Simulation summary

monoclinic PrEuTiO4 (P21/c) by r2SCAN+U → unit cell volume (28 atoms) 388.9 Å³, volume per atom 13.89 Å³
tetragonal Na2Zr2As2O (I4/mmm) by r2SCAN → unit cell volume (Z = 2) 289.2 Å³, volume per atom 20.66 Å³
Bi8Al7Cr(BO3)16 (P1) by r2SCAN → unit cell volume 1063 Å³, number of formula units Z 1
monoclinic C15H15FN2OS (Cc) by r2SCAN+rVV10 → unit cell volume (140 atoms) 1266 Å³, volume per atom 9.040 Å³
Cu8Zn16Al7BS32 (I-42m) by B3LYP → unit cell volume (128 atoms) 2532 Å³
orthorhombic Ba3Pd6Pb5 (Immm) by r2SCAN → unit cell volume 710.1 Å³, number of atoms in the cell 28
monoclinic NiFe2SiO6 (P21/c) by HSE06 → unit cell volume 441.6 Å³, number of formula units Z 4
trigonal BaLaZn3In (P3m1) by PBEsol → unit cell volume 155.4 Å³, number of formula units Z 1
WNi7 (Fm-3m) by PBEsol → unit cell volume (Z = 4) 351.7 Å³
rhombohedral Sn2C5Si (R3m) by PET-OMAD-S (machine-learned potential) → unit cell volume (hexagonal axes) 293.3 Å³, number of formula units Z 3, volume per atom 12.22 Å³
monoclinic MgZn2HgSeTe3 (Pm) by MACE-MPA-0 (machine-learned potential) → unit cell volume 247.7 Å³, number of formula units Z 1, volume per atom 30.97 Å³
hexagonal SiC (P63/mmc) by PBEsol → unit cell volume 33.92 Å³, number of atoms in the cell 4, volume per atom 8.480 Å³
LaPd4Sn12 (Im-3) by r2SCAN → unit cell volume 843.2 Å³, number of formula units Z 2
rhombohedral SrAl2TiO6 (R32) by r2SCAN → unit cell volume (hexagonal axes) 302.1 Å³, number of formula units Z 3, volume per atom 10.07 Å³
monoclinic Ba6SeTe3S2 (C2) by PBEsol → unit cell volume (Z = 2) 893.5 Å³
orthorhombic ZrSi2O6 (C222) by SevenNet-l3i5 (machine-learned potential) → unit cell volume (18 atoms) 316.4 Å³, volume per atom 17.58 Å³